First-principles data

CuAl₃Se₅ [P1, no. 1], CB electrons; r2SCAN + SOC; Seebeck coefficient at 900 K (doping 1e+18 per cm³) -572 μV/K; Seebeck coefficient at 900 K (doping 1e+19 per cm³) -380 μV/K; Seebeck coefficient at 900 K (doping 1e+20 per cm³) -216 μV/K; Seebeck coefficient at 900 K (doping 1e+21 per cm³) -79 μV/K
CdSe₂O₅ [C2/c, no. 15], CB electrons; HSE06 + SOC; Seebeck coefficient at 900 K (doping 1e+18 per cm³) -713 μV/K; Seebeck coefficient at 900 K (doping 1e+19 per cm³) -515 μV/K; Seebeck coefficient at 900 K (doping 1e+20 per cm³) -318 μV/K; Seebeck coefficient at 900 K (doping 1e+21 per cm³) -134 μV/K
NaPTeO5 [P-1], electrons; HSE06 + SOC; Seebeck coefficient at 900 K (doping 1e+18 per cm³) -728 μV/K; Seebeck coefficient at 900 K (doping 1e+19 per cm³) -529 μV/K; Seebeck coefficient at 900 K (doping 1e+20 per cm³) -332 μV/K; Seebeck coefficient at 900 K (doping 1e+21 per cm³) -141 μV/K
Cd5TeS4 [R3m], holes; HSE06 + SOC; Seebeck coefficient at 900 K (doping 1e+18 per cm³) -61 μV/K; Seebeck coefficient at 900 K (doping 1e+19 per cm³) 197 μV/K; Seebeck coefficient at 900 K (doping 1e+20 per cm³) 110 μV/K
SnTaF7 [P21/m], electrons; HSE06 + SOC; Seebeck coefficient at 900 K (doping 1e+18 per cm³) -803 μV/K; Seebeck coefficient at 900 K (doping 1e+19 per cm³) -605 μV/K; Seebeck coefficient at 900 K (doping 1e+20 per cm³) -407 μV/K; Seebeck coefficient at 900 K (doping 1e+21 per cm³) -212 μV/K
CuAuAl₂Te₄ [I4̄, no. 82], hole-type charge carriers; HSE06 + SOC; Seebeck coefficient at 900 K (doping 1e+18 per cm³) 630 μV/K; Seebeck coefficient at 900 K (doping 1e+19 per cm³) 432 μV/K; Seebeck coefficient at 900 K (doping 1e+20 per cm³) 244 μV/K; Seebeck coefficient at 900 K (doping 1e+21 per cm³) 103 μV/K
hexagonal BaZrSe3 [P63/mmc], electrons; r2SCAN + SOC (remark: The undoped crystal's own electrons and holes change the coefficient by 10 μV/K or more up to 10¹⁹ per cm³ at 300 K, up to 10²⁰ at 600 K and up to 10²⁰ at 900 K, and the second set's often at heavier doping and lower temperature too. Those values, of which some even have their sign reversed, hang on the gap, and on giving electrons and holes the same relaxation time. r2SCAN can close a real gap. HSE06 gives these bands a gap of 0.02 eV); Seebeck coefficient at 900 K (doping 1e+18 per cm³) 4 μV/K; Seebeck coefficient at 900 K (doping 1e+19 per cm³) -4 μV/K; Seebeck coefficient at 900 K (doping 1e+20 per cm³) -66 μV/K; Seebeck coefficient at 900 K (doping 1e+21 per cm³) -74 μV/K
La₂N₂Se [C2/c, no. 15], CB electrons; HSE06 + SOC; Seebeck coefficient at 900 K (doping 1e+18 per cm³) -711 μV/K; Seebeck coefficient at 900 K (doping 1e+19 per cm³) -524 μV/K; Seebeck coefficient at 900 K (doping 1e+20 per cm³) -333 μV/K; Seebeck coefficient at 900 K (doping 1e+21 per cm³) -159 μV/K
RbCu3S2 [C2/m], electrons; HSE06 + SOC; Seebeck coefficient at 900 K (doping 1e+18 per cm³) -486 μV/K; Seebeck coefficient at 900 K (doping 1e+19 per cm³) -292 μV/K; Seebeck coefficient at 900 K (doping 1e+20 per cm³) -128 μV/K
antimony(III) phosphate [P2₁/m, no. 11], CB electrons; r2SCAN + SOC; Seebeck coefficient at 900 K (doping 1e+18 per cm³) -809 μV/K; Seebeck coefficient at 900 K (doping 1e+19 per cm³) -610 μV/K; Seebeck coefficient at 900 K (doping 1e+20 per cm³) -412 μV/K; Seebeck coefficient at 900 K (doping 1e+21 per cm³) -217 μV/K
Mg2Ir5B2As [P4/mbm], holes; r2SCAN + SOC (remark: The undoped crystal's own electrons and holes change the coefficient by 10 μV/K or more up to 10²¹ per cm³ at 300 K, up to 10²¹ at 600 K and up to 10²¹ at 900 K, and the second set's often at heavier doping and lower temperature too. Those values, of which some even have their sign reversed, hang on the overlap, and on giving electrons and holes the same relaxation time. r2SCAN can close a real gap); Seebeck coefficient at 900 K (doping 1e+18 per cm³) -6 μV/K; Seebeck coefficient at 900 K (doping 1e+19 per cm³) -6 μV/K; Seebeck coefficient at 900 K (doping 1e+20 per cm³) -6 μV/K; Seebeck coefficient at 900 K (doping 1e+21 per cm³) -8 μV/K
CsK₂Sc(PO₄)₂ [P3̄m1, no. 164], hole-type charge carriers; HSE06 + SOC; Seebeck coefficient at 900 K (doping 1e+18 per cm³) 852 μV/K; Seebeck coefficient at 900 K (doping 1e+19 per cm³) 653 μV/K; Seebeck coefficient at 900 K (doping 1e+20 per cm³) 455 μV/K; Seebeck coefficient at 900 K (doping 1e+21 per cm³) 255 μV/K
ordered W₀.₂₅Mo₀.₇₅Se₂ [P6̄m2, no. 187], CB electrons; r2SCAN + SOC (remark: The undoped crystal's own electrons and holes change the coefficient by 10 μV/K or more up to 10¹⁸ per cm³ at 900 K, and the second set's often at heavier doping and lower temperature too. Those values hang on the gap, and on giving electrons and holes the same relaxation time. r2SCAN usually makes a gap too narrow); Seebeck coefficient at 900 K (doping 1e+18 per cm³) -493 μV/K; Seebeck coefficient at 900 K (doping 1e+19 per cm³) -545 μV/K; Seebeck coefficient at 900 K (doping 1e+20 per cm³) -353 μV/K; Seebeck coefficient at 900 K (doping 1e+21 per cm³) -170 μV/K
Li3TaO4 [P2/c], electrons; HSE06 + SOC; Seebeck coefficient at 900 K (doping 1e+18 per cm³) -778 μV/K; Seebeck coefficient at 900 K (doping 1e+19 per cm³) -580 μV/K; Seebeck coefficient at 900 K (doping 1e+20 per cm³) -383 μV/K; Seebeck coefficient at 900 K (doping 1e+21 per cm³) -193 μV/K
CsTa(PO₄)₂ [C2/m, no. 12], hole-type charge carriers; HSE06 + SOC (remark: The holes are so heavy that they may hop rather than move in bands, which the calculation assumes); Seebeck coefficient at 900 K (doping 1e+18 per cm³) 832 μV/K; Seebeck coefficient at 900 K (doping 1e+19 per cm³) 634 μV/K; Seebeck coefficient at 900 K (doping 1e+20 per cm³) 435 μV/K; Seebeck coefficient at 900 K (doping 1e+21 per cm³) 240 μV/K
BaCaGeS₄ [P2₁/m, no. 11], CB electrons; HSE06 + SOC; Seebeck coefficient at 900 K (doping 1e+18 per cm³) -681 μV/K; Seebeck coefficient at 900 K (doping 1e+19 per cm³) -484 μV/K; Seebeck coefficient at 900 K (doping 1e+20 per cm³) -294 μV/K; Seebeck coefficient at 900 K (doping 1e+21 per cm³) -134 μV/K
CoPSe [P21/c], holes; HSE06 + SOC; Seebeck coefficient at 900 K (doping 1e+18 per cm³) 489 μV/K; Seebeck coefficient at 900 K (doping 1e+19 per cm³) 376 μV/K; Seebeck coefficient at 900 K (doping 1e+20 per cm³) 191 μV/K; Seebeck coefficient at 900 K (doping 1e+21 per cm³) 63 μV/K
Ba3Sr4O7 [Immm], holes; HSE06 + SOC; Seebeck coefficient at 900 K (doping 1e+18 per cm³) 813 μV/K; Seebeck coefficient at 900 K (doping 1e+19 per cm³) 615 μV/K; Seebeck coefficient at 900 K (doping 1e+20 per cm³) 418 μV/K; Seebeck coefficient at 900 K (doping 1e+21 per cm³) 229 μV/K
Sr₃GeO [Imma, no. 74], CB electrons; HSE06 + SOC; Seebeck coefficient at 900 K (doping 1e+18 per cm³) -214 μV/K; Seebeck coefficient at 900 K (doping 1e+19 per cm³) -331 μV/K; Seebeck coefficient at 900 K (doping 1e+20 per cm³) -163 μV/K
La₂SnO₅ [Pbam, no. 55], CB electrons; r2SCAN + SOC; Seebeck coefficient at 900 K (doping 1e+18 per cm³) -547 μV/K; Seebeck coefficient at 900 K (doping 1e+19 per cm³) -351 μV/K; Seebeck coefficient at 900 K (doping 1e+20 per cm³) -177 μV/K; Seebeck coefficient at 900 K (doping 1e+21 per cm³) -72 μV/K
scandium orthovanadate [Cmcm, no. 63], CB electrons; HSE06 + SOC; Seebeck coefficient at 900 K (doping 1e+18 per cm³) -691 μV/K; Seebeck coefficient at 900 K (doping 1e+19 per cm³) -493 μV/K; Seebeck coefficient at 900 K (doping 1e+20 per cm³) -300 μV/K; Seebeck coefficient at 900 K (doping 1e+21 per cm³) -138 μV/K
NH4AsO2 [P21/c], holes; HSE06 + SOC; Seebeck coefficient at 900 K (doping 1e+18 per cm³) 782 μV/K; Seebeck coefficient at 900 K (doping 1e+19 per cm³) 584 μV/K; Seebeck coefficient at 900 K (doping 1e+20 per cm³) 386 μV/K; Seebeck coefficient at 900 K (doping 1e+21 per cm³) 188 μV/K
C₁₄H₂₆N₂O₁₂Zn [P1̄, no. 2], CB electrons; HSE06 + SOC (remark: The electrons are so heavy that they may hop rather than move in bands, which the calculation assumes); Seebeck coefficient at 900 K (doping 1e+18 per cm³) -733 μV/K; Seebeck coefficient at 900 K (doping 1e+19 per cm³) -534 μV/K; Seebeck coefficient at 900 K (doping 1e+20 per cm³) -334 μV/K; Seebeck coefficient at 900 K (doping 1e+21 per cm³) -118 μV/K
strontium monofluorophosphate [P2₁/c, no. 14], hole-type charge carriers; HSE06 + SOC (remark: The holes are so heavy that they may hop rather than move in bands, which the calculation assumes); Seebeck coefficient at 900 K (doping 1e+18 per cm³) 854 μV/K; Seebeck coefficient at 900 K (doping 1e+19 per cm³) 656 μV/K; Seebeck coefficient at 900 K (doping 1e+20 per cm³) 458 μV/K; Seebeck coefficient at 900 K (doping 1e+21 per cm³) 259 μV/K
BaCaMgAsP [Cmc2₁, no. 36], CB electrons; r2SCAN + SOC; Seebeck coefficient at 900 K (doping 1e+18 per cm³) -552 μV/K; Seebeck coefficient at 900 K (doping 1e+19 per cm³) -364 μV/K; Seebeck coefficient at 900 K (doping 1e+20 per cm³) -186 μV/K; Seebeck coefficient at 900 K (doping 1e+21 per cm³) -89 μV/K
Ba3Y2O6 [I4/mmm], electrons; HSE06 + SOC; Seebeck coefficient at 900 K (doping 1e+18 per cm³) -651 μV/K; Seebeck coefficient at 900 K (doping 1e+19 per cm³) -453 μV/K; Seebeck coefficient at 900 K (doping 1e+20 per cm³) -255 μV/K; Seebeck coefficient at 900 K (doping 1e+21 per cm³) -78 μV/K
Na₅Hf₂F₁₃ [C2/m, no. 12], hole-type charge carriers; r2SCAN + SOC (remark: The holes are so heavy that they may hop rather than move in bands, which the calculation assumes); Seebeck coefficient at 900 K (doping 1e+18 per cm³) 853 μV/K; Seebeck coefficient at 900 K (doping 1e+19 per cm³) 654 μV/K; Seebeck coefficient at 900 K (doping 1e+20 per cm³) 456 μV/K; Seebeck coefficient at 900 K (doping 1e+21 per cm³) 256 μV/K
Ba₄ZrTi₃O₁₂ [R3̄m, no. 166], CB electrons; HSE06 + SOC; Seebeck coefficient at 900 K (doping 1e+18 per cm³) -631 μV/K; Seebeck coefficient at 900 K (doping 1e+19 per cm³) -434 μV/K; Seebeck coefficient at 900 K (doping 1e+20 per cm³) -248 μV/K; Seebeck coefficient at 900 K (doping 1e+21 per cm³) -121 μV/K
Zr₂NiP₂ [P6₃/mmc, no. 194], CB electrons; HSE06 + SOC; Seebeck coefficient at 900 K (doping 1e+18 per cm³) -24 μV/K; Seebeck coefficient at 900 K (doping 1e+19 per cm³) -24 μV/K; Seebeck coefficient at 900 K (doping 1e+20 per cm³) -26 μV/K; Seebeck coefficient at 900 K (doping 1e+21 per cm³) -38 μV/K
C12H10Br4Hg2N4 [P-1], electrons; HSE06 + SOC; Seebeck coefficient at 900 K (doping 1e+18 per cm³) -730 μV/K; Seebeck coefficient at 900 K (doping 1e+19 per cm³) -532 μV/K; Seebeck coefficient at 900 K (doping 1e+20 per cm³) -332 μV/K; Seebeck coefficient at 900 K (doping 1e+21 per cm³) -120 μV/K
Mg2TeSe [P3m1], electrons; HSE06 + SOC; Seebeck coefficient at 900 K (doping 1e+18 per cm³) -443 μV/K; Seebeck coefficient at 900 K (doping 1e+19 per cm³) -250 μV/K; Seebeck coefficient at 900 K (doping 1e+20 per cm³) -93 μV/K
Ag2Sc2HfS6 [P-31m], holes; r2SCAN + SOC (remark: The undoped crystal's own electrons and holes change the coefficient by 10 μV/K or more up to 10¹⁸ per cm³ at 900 K, and the second set's often at heavier doping and lower temperature too. Those values hang on the gap, and on giving electrons and holes the same relaxation time. r2SCAN usually makes a gap too narrow. HSE06 gives these bands a gap of 1.82 eV); Seebeck coefficient at 900 K (doping 1e+18 per cm³) 711 μV/K; Seebeck coefficient at 900 K (doping 1e+19 per cm³) 537 μV/K; Seebeck coefficient at 900 K (doping 1e+20 per cm³) 339 μV/K; Seebeck coefficient at 900 K (doping 1e+21 per cm³) 147 μV/K